(2 1 0)-oriented orthorhombic MoCoP surface [Pnma, #62], outermost layer P, subsurface Mo
functional: r²SCAN
surface energy per unit area: 2.0 J m⁻²

tetragonal BaSm<sub>2</sub>PdO<sub>5</sub> [P4/mbm, #127]
functional: r²SCAN
Pugh's ratio B/G: 2.17
longitudinal sound velocity v<sub>L</sub>: 5.35 km s⁻¹
transverse sound velocity: 2.86 km s⁻¹
average speed of sound: 3.20 km s⁻¹
θ<sub>D</sub>: 390 K
minimum phonon thermal conductivity: 1.0 W/m·K

orthorhombic Tl<sub>2</sub>Fe<sub>3</sub>S<sub>4</sub> [Ibam, #72]
functional: r²SCAN
Pugh's ratio B/G: 2.36
longitudinal sound velocity v<sub>L</sub>: 3.30 km s⁻¹
transverse sound velocity: 1.72 km s⁻¹
average speed of sound: 1.92 km s⁻¹
θ<sub>D</sub>: 205 K
minimum phonon thermal conductivity: 0.48 W/m·K

tetragonal MgIn<sub>2</sub>SnAs<sub>4</sub> [I-42m, #121], under an applied pressure of 2 GPa
functional: PBE0+SOC
lowest Γ-point phonon frequency excluding acoustic modes (imaginary reported as negative): 58.26 cm^-1